With DFT-r2SCAN, we obtain for Sc₃Ni₇Zn₂ (space group No. 166) a volume of the unit cell (hexagonal axes) of 483.1 Å³ and a number of atoms in the cell of 36.
Calculations on Nb₂SiAs (space group No. 194) with DFT-PBEsol yield a unit cell volume of 137.0 Å³ and a number of atoms in the cell of 8.
With DFT-r2SCAN, we obtain for CaNi₈F₂₄ (space group No. 155) a unit cell volume (hexagonal axes, Z = 3) of 1167 Å³ and a volume per atom of 11.79 Å³.
Calculations on HfZrZn12In2 (space group I4/mmm) with DFT-PBEsol yield a conventional cell volume of 522.2 Å³, a number of formula units Z of 2 and a volume per atom of 16.32 Å³.
Calculations on Cs2RbBiF6 (space group Fm-3m) with DFT-r2SCAN yield a cell volume V (40 atoms) of 944.8 Å³ and a volume per atom of 23.62 Å³.
Calculations on Au₂NiSn (space group No. 123) with DFT-PBEsol yield a unit-cell volume of 65.59 Å³, a number of formula units Z of 1 and a volume per atom of 16.40 Å³.
With DFT (LDA), we obtain for VNb (space group No. 65) a cell volume (Z = 2) of 59.55 Å³ and a volume per atom of 14.89 Å³.
With HSE06+D3, we obtain for TeSO₄ (space group No. 15) a conventional cell volume of 482.7 Å³ and a number of atoms in the cell of 24.
With DFT-PBE, we obtain for ferrite (Fe) a cell volume V (2 atoms) of 22.92 Å³.
With optB86b-vdW, we obtain for ThOSe (space group No. 129) a conventional cell volume (Z = 2) of 114.2 Å³.
With DFT-r2SCAN, we obtain for K₅Ca₂P₃ (space group No. 139) a unit cell volume (20 atoms) of 623.7 Å³.
With MS0, we obtain for Mg4HfZr3Rh4Ga4 (space group P-43m) a conventional cell volume (16 atoms) of 269.1 Å³.
With DFT-PBE, we obtain for BaHfFe₂Si₂ (space group No. 99) a unit-cell volume of 123.2 Å³ and a number of atoms in the cell of 6.
With r2SCAN+rVV10, we obtain for Na26Li2Mg24RhBi25 (space group P4) a volume of the conventional unit cell (78 atoms) of 2181 Å³.
Calculations on LiO (space group P-6m2) with DFT-PBEsol yield a unit cell volume (4 atoms) of 32.82 Å³.
With DFT-PBE, we obtain for SrAg₂Si₂ (space group No. 139) a cell volume (Z = 2) of 205.1 Å³.